Computed values

1. YSb$_3$Te$_6$ [#11]: AMSET without the carriers' screening of phonons (r2SCAN's bands fitted to HSE06's, with spin-orbit coupling) mobility of electrons at 900 K by AMSET 7 cm²/(V s), peak power factor with electrons at 900 K by AMSET 6.0 μW/(cm K²), Seebeck coefficient with 10¹⁹ electrons per cm³ at 900 K by AMSET -263 μV/K, peak figure of merit with electrons at 900 K for an assumed lattice 0.46, mobility of electrons at 900 K by AMSET along the second-best axis 6 cm²/(V s), rate at which polar phonons scatter electrons in the pure crystal at 900 K 219.5 per ps
2. TlScSe2 [R-3m], temperature: 900, carriers: electrons, doping: 19: AMSET, without screening, in r2SCAN with spin-orbit coupling mobility of electrons at 900 K by AMSET 2 cm²/(V s), Seebeck coefficient with 10¹⁹ electrons per cm³ at 900 K by AMSET -586 μV/K, peak power factor with electrons at 900 K by AMSET 12.4 μW/(cm K²)